In2VTe4 (0001) (P-3m1), Te termination above In by r2SCAN+rVV10 -> energy per unit area to cleave the crystal 15.7 meV/Å², mean of the two principal surface stresses (tension positive) 0.0 N/m